DFT results

HSE06 run on cubic Pd4Al(0 0 1) (P213, no. 198), t_film = 13.2 Å finished: mean density of states in a window of roughly ±0.2 eV centred on EF = 0.255 states/eV per atom
PBEsol run on AlNb4 (I4/m), on the lattice of AlW4 finished: mean density of states in a window of roughly ±0.2 eV centred on EF = 0.984 states/eV per atom
HSE06 run on orthorhombic ZrTiNb2N4 (Pmmm, no. 47) finished: mean density of states in a window of roughly ±0.2 eV centred on EF = 0.384 states/eV per atom
HSE06 run on rhombohedral YNi4GaAl2 (R-3m, no. 166) finished: mean density of states in a window of roughly ±0.2 eV centred on EF = 0.291 states/eV per atom
r2SCAN run on tetragonal MgZr2Rh(1 1 0) (P4mm, no. 99), t_film = 9.1 Å finished: mean density of states in a window of roughly ±0.2 eV centred on EF = 0.754 states/eV per atom
r2SCAN run on rhombohedral BaMg2Au (R3m, no. 160) finished: mean density of states in a window of roughly ±0.2 eV centred on EF = 0.605 states/eV per atom, mean Fermi velocity ⟨vF⟩ = 5.133 10⁵ m/s, free-carrier plasma energy averaged over all directions = 4.307 eV, ab-plane unscreened plasma frequency = 4.793 eV, Drude ħω_p (c-axis component) = 3.116 eV, orientation-averaged ρλ product = 16.80 10⁻¹⁶ Ω m²
PBEsol run on cubic Cs2RbWCl6 (Fm-3m, no. 225) finished: mean density of states in a window of roughly ±0.2 eV centred on EF = 1.335 states/eV per atom
HISS run on cubic Zr6GaSb (Pm-3, no. 200), lattice parameters set to Ta6GaSb values finished: mean density of states in a window of roughly ±0.2 eV centred on EF = 0.909 states/eV per atom
PBEsol+SOC run on cubic Ti3SnH (Pm-3m, no. 221) finished: mean density of states in a window of roughly ±0.2 eV centred on EF = 1.208 states/eV per atom
BEEF-vdW run on trigonal LaAu2ZnGa2 (P-3m1, no. 164) finished: mean density of states in a window of roughly ±0.2 eV centred on EF = 0.483 states/eV per atom
PBEsol run on cubic MoMnRuZn (F-43m, no. 216), lattice parameters set to MoMnFeZn values finished: mean density of states in a window of roughly ±0.2 eV centred on EF = 0.805 states/eV per atom, mean Fermi velocity ⟨vF⟩ = 2.565 10⁵ m/s, degree of spin polarisation around EF = -64.37 %, largest local magnetic moment (spin contribution) = 0.782 μ_B
PBEsol run on HfPdZn2 (F-43m), (110) surface, 4.4 Å film finished: mean density of states in a window of roughly ±0.2 eV centred on EF = 0.690 states/eV per atom
OFR2 run on RuIrO4 (Cmmm), +1% uniaxial strain along [010] finished: mean density of states in a window of roughly ±0.2 eV centred on EF = 0.462 states/eV per atom, E_strained − E_unstrained = 1.314 meV atom⁻¹, applied uniaxial stress (σ > 0 for tension) = 4.288 GPa
SCAN run on orthorhombic Ta2Nb2CN3 (Pmm2, no. 25) finished: mean density of states in a window of roughly ±0.2 eV centred on EF = 0.403 states/eV per atom
r2SCAN run on trigonal ScTiSnN (P-3m1, no. 164) finished: mean density of states in a window of roughly ±0.2 eV centred on EF = 0.470 states/eV per atom, modulus of rigidity (Hill average) = 85.07 GPa, VRH Young's modulus = 209.8 GPa, single-crystal elastic constant C11 = 244.1 GPa, single-crystal elastic constant C12 = 81.27 GPa, single-crystal elastic constant C13 = 67.14 GPa
HSEsol run on tetragonal Nb4Mo (I4/m, no. 87), (001) biaxial strain, ε = +0.5% finished: mean density of states in a window of roughly ±0.2 eV centred on EF = 0.906 states/eV per atom
r2SCAN run on cubic Sc2AgSn (Fm-3m, no. 225) finished: mean density of states in a window of roughly ±0.2 eV centred on EF = 1.012 states/eV per atom, mean Fermi velocity ⟨vF⟩ = 2.049 10⁵ m/s, modulus of rigidity (Hill average) = 29.27 GPa, VRH Young's modulus = 78.64 GPa, single-crystal elastic constant C11 = 98.48 GPa, single-crystal elastic constant C12 = 76.33 GPa
PBEsol run on SrPd2ZnAl (I-4m2), (100) surface, 8.3 Å film finished: mean density of states in a window of roughly ±0.2 eV centred on EF = 0.495 states/eV per atom
r2SCAN+rVV10 run on orthorhombic NbMoTe4 (Amm2, no. 38) finished: mean density of states in a window of roughly ±0.2 eV centred on EF = 0.540 states/eV per atom
r2SCAN+SOC run on chromium gallium carbide MAX phase finished: mean density of states in a window of roughly ±0.2 eV centred on EF = 0.723 states/eV per atom
HSE06 run on Al2TaC3 (P-3m1), +1% biaxial strain in the (10-10) plane finished: mean density of states in a window of roughly ±0.2 eV centred on EF = 0.209 states/eV per atom, E_strained − E_unstrained = 2.783 meV atom⁻¹, average in-plane stress (tensile positive) = 4.377 GPa
PBEsol run on tetragonal SrMgZnGa2 (I-4m2, no. 119) finished: mean density of states in a window of roughly ±0.2 eV centred on EF = 0.397 states/eV per atom, modulus of rigidity (Hill average) = 34.61 GPa, VRH Young's modulus = 84.63 GPa, single-crystal elastic constant C11 = 94.05 GPa, single-crystal elastic constant C12 = 20.87 GPa, single-crystal elastic constant C13 = 34.52 GPa
PBEsol run on orthorhombic Hf3VN4 (Pmm2, no. 25) finished: mean density of states in a window of roughly ±0.2 eV centred on EF = 0.452 states/eV per atom, modulus of rigidity (Hill average) = 151.9 GPa, VRH Young's modulus = 386.2 GPa, Poisson's ratio from the Hill-averaged bulk and shear moduli = 0.271, longitudinal sound velocity vl (polycrystalline) = 6.236 km/s, transverse sound velocity vt of the polycrystalline aggregate = 3.494 km/s
r2SCAN run on monoclinic Sn7C (Pm, no. 6), shear strain of +5.4% between the [001] and [010] directions finished: mean density of states in a window of roughly ±0.2 eV centred on EF = 0.209 states/eV per atom, E_strained − E_unstrained = 6.464 meV atom⁻¹, shear stress τ = 1.297 GPa